Calculated properties

double perovskite Ca2O6SbSc, W incorporated on the Sb sublattice | r2SCAN with HSE06 band edges (remark: further charges may be stable) | (0/-1) acceptor level above the valence band 4.69 eV | (0/-1) acceptor level below the conduction band 1.10 eV
tetragonal B4H20MgN4Na2 (space group #88) | r²SCAN | effective hole mass parallel to the ab plane 4.9 mₑ | hole effective mass along [001] 50 mₑ
CoTe2O5 (space group Pnma) | r2SCAN+U | E_above_hull 14 meV atom⁻¹ | mass density 5.55 g/cm3 | E_form (SOC) -1.209 eV atom⁻¹
SbAsO4 (space group P21/c) | r²SCAN | calculated smallest direct gap 3.68 eV | calculated energy gap including spin-orbit interaction 3.37 eV
Al3SbAs2 (space group I-4m2) | GGA-PBEsol | lowest ω_opt(Γ) (< 0 if imaginary) 67.90 cm-1
tetragonal PdPt4Sb3Sr2 (space group #115) | r²SCAN | 400–700 nm absorption cross section per volume of a sphere in water in the small-particle limit 22 μm²/μm³ | 700–1350 nm absorption cross section per volume of a sphere in water in the small-particle limit 9.0 μm²/μm³
trigonal Mo5N4 (space group #156) | r²SCAN | mass density 9.24 g/cm3 | cohesive energy 5.71 eV atom⁻¹ | DOS at the Fermi level 0.41 per eV per atom
silver chloride (100) covered by strontium metaantimonate (10-12) | r2SCAN+rVV10 with HSE06 band edges | valence band offset of the film with respect to the substrate -2.15 eV | conduction band offset of the film with respect to the substrate 0.34 eV